When YSc2Au4Zn (R-3m, no. 166) is calculated with DFT (r2SCAN) (remark: metallic, and in good metals electrons carry most of the heat), the longitudinal elastic wave velocity (vl) is 3.34 km s⁻¹ and the minimum lattice thermal conductivity is 0.47 W/m·K.